1. YZrGa in P6₃/mmc, No. 194: r²SCAN G 37 GPa, elastic modulus 96 GPa
2. Co₂Br₃Cl in Pmm2, No. 25: r²SCAN+U+rVV10 energy above hull (E_hull) 56 meV per atom, crystallographic density Dx 4.03 g/cm3